Formula, Symmetry, Case, Theory, Remark, Result
ZnNiO(AsO4), Pnma, -, r2SCAN+U, -, electric field gradient Vzz at Zn -10.1 ×10²¹ V/m²; Zn quadrupolar asymmetry parameter ηQ 0.32; magnitude of CQ(Zn) 29.8 MHz; highest Zn NQR frequency 8.77 MHz; electric field gradient Vzz at Ni 2.60 ×10²¹ V/m²; Ni quadrupolar asymmetry parameter ηQ 0.53
LaHf2Ni9, R-3m, -, r2SCAN, -, volume 13.6 Å3/atom
C4H10BaN8O6, P-1, -, r2SCAN+rVV10, -, conduction-band mass along the layers 32 mₑ; DOS effective mass md* of the conduction band 14 mₑ; effective density of states for electrons at room temperature 1.3e+21 cm⁻³; energy separation between the two lowest conduction bands 0.02 eV; hole effective mass mh* 43 mₑ; hole mass mh along the layers 33 mₑ
CsZn4N2As, P4/mmm, -, PET-OMat-S (machine-learned potential), -, lowest zone-centre optic mode frequency (negative when imaginary) -26.68 cm⁻¹
ordered Ba0.25Sr0.75O, Cmmm, 300 K, r2SCAN, -, lattice thermal conductivity 4.2 W m-1 K-1; lattice thermal conductivity without isotope scattering 4.2 W m-1 K-1; polycrystalline lattice thermal conductivity (100 nm grain size) 2.8 W m-1 K-1; lattice thermal diffusivity (D_lat) 2.0 mm²/s; isochoric volumetric heat capacity 2.07 MJ/(m³ K); anharmonic phonon line width in % of frequency (heat-capacity-weighted average) 4.3
MnFePo2, Pccm, -, r2SCAN+rVV10, -, ΔEf -0.06 eV/atom
CaMg2ZnF8, Cmmm, electrons, HSE06 + spin-orbit coupling, -, maximum PF/τ at room temperature 3.1 ×10¹⁰ W/(m K² s); maximum PF/τ at 600 K 8.6 ×10¹⁰ W/(m K² s); maximum PF/τ at 900 K 16 ×10¹⁰ W/(m K² s)
Zr4NiGa, I422, -, r2SCAN, -, optical reflectivity R at 450 nm 56 %; optical reflectivity R at 550 nm 56 %; optical reflectivity R at 633 nm 57 %; optical reflectivity R at 650 nm 58 %
NiCu4Al5, C2/m, -, isotropic Eliashberg theory in r2SCAN, -, isotropic Eliashberg Tc 0.0 K
KEuGeS4, P21, -, r2SCAN+D3, -, local spin moment on Eu 6.35 Bohr magnetons
Al2S3, I41/amd, "Mg dopant on an Al site, 8e (0, 0.25, 0.2)", DD-RSH-CAM, further charges may be stable, (0/−) charge transition level above the VBM 0.61 eV; (0/−) charge transition level below the CBM 2.46 eV
W3Si2, P4/mbm, "(001) plane strained biaxially by +2%, remaining dimensions unchanged", HISS+SOC, -, calculated bandgap 0.00 eV
InSe3, P1, -, r2SCAN and r2SCAN+rVV10, signs depend on the cell's orientation, electronic part of the linear electro-optic coefficient r11 6.26 pm/V; electronic part of the linear electro-optic coefficient r22 -5.73 pm/V; electronic part of the linear electro-optic coefficient r33 -1.44 pm/V; electronic part of the linear electro-optic coefficient r62 -2.70 pm/V; electronic part of the linear electro-optic coefficient r42 -0.15 pm/V; electronic part of the linear electro-optic coefficient r43 1.01 pm/V
Ti3O3N2, Cm, "Al dopant on a Ti site, 2a site (0, 0, 0), in equilibrium with the host's decomposition products", r2SCAN with HSE06 band edges, further charges may be stable, formation energy E_f of the defect with charge 0 for a Fermi level at the top of the valence band 2.42 eV; formation energy E_f of the defect with charge -1 for a Fermi level at the top of the valence band 2.81 eV
Al4C2SeS, I-4, Bi dopant on a Se site, "the study of a defect (r2SCAN, along one configuration coordinate)", -, FWHM of the defect emission band at room temperature 0.36 eV; defect Huang-Rhys factor S 5.6
Ti4SiC2N3, R3m, -, RPA@r2SCAN, -, ΔEf -1.08 eV/atom